{"formula": "CuInSSe", "sg": "R3m", "xc": "DFT (r2SCAN)", "band center ε_4p − EF of occupied Se states [eV]": -3.85, "S 3p electron count per atom (filled states)": 4.6, "band center ε_3p − EF of occupied S states [eV]": -5.08}
{"formula": "Nb12Sn3Te", "sg": "Pmmm", "xc": "DFT (r2SCAN)", "Nb–Nb nearest-neighbor distance [Å]": 2.60, "nearest-neighbour bond length d(Nb–Te) [Å]": 2.94, "nearest-neighbour bond length d(Nb–Sn) [Å]": 2.95}
{"formula": "Al3InN6Sc2", "sg": "P1", "xc": "DFT (PBEsol)", "median optical excitation energy [eV]": 5.985}
{"formula": "Na3Ca2SbO6", "sg": "Fddd", "xc": "DFT (r2SCAN)", "electron effective mass mn* (density of states) [m_0]": 0.43, "effective conduction band density of states (300 K) [per cm³]": 7.2e+18, "energy separation to the next conduction band [eV]": 1.28, "hole mass [m_0]": 4.0, "valence-band density-of-states effective mass [m_0]": 6.7, "valence band effective density of states Nv at 300 K [per cm³]": 4.3e+20}
{"formula": "Ge2Na2S6Zn", "sg": "Cc", "xc": "DFT (r2SCAN)", "remark": "signs depend on the cell's orientation", "piezoelectric coefficient e31 [C/m2]": -0.06, "piezoelectric coefficient e32 [C/m2]": -0.18, "piezoelectric coefficient e33 [C/m2]": -0.06, "piezoelectric coefficient e35 [C/m2]": 0.30}
{"formula": "WZr/HfO2 stack", "xc": "DFT (r2SCAN)", "remark": "a learned potential made the glass", "work function Φ of the detached electrode [eV]": 3.346, "unrelaxed work of separation [J/m2]": 3.030}
{"formula": "As6Ba3Ge4", "sg": "P2_1/m", "xc": "r²SCAN+rVV10", "Bader partial charge averaged over Ba sites [e]": 1.37, "Bader partial charge averaged over Ge sites [e]": 0.35, "Bader partial charge averaged over As sites [e]": -0.92}
{"formula": "RbBr·H2O", "sg": "Pmma", "xc": "DFT (r2SCAN)", "Eg (r2SCAN, no SOC) [eV]": 4.94}
{"formula": "Br2Pd2S", "sg": "I4_1/amd", "xc": "r²SCAN+rVV10", "convex hull distance ΔE_hull [meV per atom]": 62, "E_coh [eV atom⁻¹]": 3.35, "mass per unit volume [g/cc]": 4.70}
{"formula": "Na2CuAsS4", "sg": "I-42m", "case": "on the lattice of Na2CuSbS4", "xc": "GW (G₀W₀@HSE06)", "calculated band gap Eg [eV]": 2.40}
{"formula": "lutetium", "sg": "P6_3/mmc", "xc": "hybrid DFT (HSE06)", "spin moment at the Lu site [μ_B]": 0.35}
{"formula": "Ge2NiPd", "sg": "P2_1/m", "xc": "DFT (r2SCAN)", "ε2^inter(3 eV)": 16, "ε2^inter(5 eV)": 11}
{"formula": "CuKTe", "sg": "P6_3/mmc", "xc": "hybrid DFT (HSE06)", "calculated band gap Eg [eV]": 1.60}
{"formula": "CdPbSe4Zn", "sg": "I-4", "xc": "DFT (PBEsol)", "remark": "doubtful: the gap is so narrow that the bands may be inverted", "effective mass of electrons [m_0]": 0.06}
{"formula": "calcium stannate", "sg": "R-3", "case": "Sn on the Ca site (Sn_{Ca})", "xc": "hybrid DFT (HSE06)", "remark": "further charges may be stable", "ε(2+/0) − Ev [eV]": 3.36, "Ec − ε(2+/0) [eV]": 1.43}
{"formula": "I4/mmm Ba2ZrS4(001) deposited on Fm-3m Rb2TeCl6(100)", "xc": "r²SCAN+rVV10 with HSE06 band edges", "VBM of Ba2ZrS4 relative to Rb2TeCl6 [eV]": 1.16, "CBM of Ba2ZrS4 relative to Rb2TeCl6 [eV]": -0.552}
{"formula": "ordered Ge0.5Sn0.5S0.25Te0.625Se0.125", "sg": "P2/m", "case": "biaxial ε∥ = +3%, (001) plane", "xc": "SOGGA", "mean atomic volume [Å^3/atom]": 25.9}
{"formula": "ordered FeTe0.75S0.25", "sg": "P4mm", "xc": "r²SCAN+rVV10", "modulus of rigidity [GPa]": 18.7, "E [GPa]": 45.3, "Poisson ratio (ν)": 0.21, "mass per unit volume [g/cc]": 5.68, "bulk modulus (K) [GPa]": 23.6, "universal anisotropy index A^U": 1.1}
{"formula": "AuCrF7", "sg": "P2_1", "xc": "r²SCAN+U+rVV10", "remark": "the magnetic order is undecided", "magnetization M [μB/atom]": 0.22}
{"formula": "P63/mmc Tm(0001) on P-3m1 Sm2O2Se(01-11)", "xc": "r²SCAN+rVV10", "shortest nearest-neighbour distance across the interface [Å]": 2.14, "interface dipole [eV]": 0.77}
{"formula": "NiRhPd", "sg": "I4mm", "xc": "DFT (r2SCAN)", "ε2^inter(0.5 eV)": 113, "ε2^inter(0.75 eV)": 83, "ε2^inter(1 eV)": 66, "ε2^inter(1.25 eV)": 44, "ε2^inter(1.5 eV)": 35, "ε2^inter(2 eV)": 24}
{"formula": "AlGe3Mo12", "sg": "Pmmm", "xc": "DFT (r2SCAN)", "average atomic basin volume of molybdenum from Bader analysis [Å^3]": 15.5, "average atomic basin volume of aluminum from Bader analysis [Å^3]": 8.0, "average atomic basin volume of germanium from Bader analysis [Å^3]": 15.4}
{"formula": "GePd2SiY", "sg": "P4/nmm", "xc": "DFT (r2SCAN)", "density of states at the Fermi level [per eV per atom]": 0.49}
{"formula": "Ba4O5Pb", "sg": "I4", "xc": "DFT (r2SCAN)", "convex hull distance ΔE_hull [meV per atom]": 33, "E_coh [eV atom⁻¹]": 4.98, "mass per unit volume [g/cc]": 6.73, "formation enthalpy with spin-orbit coupling [eV atom⁻¹]": -2.440}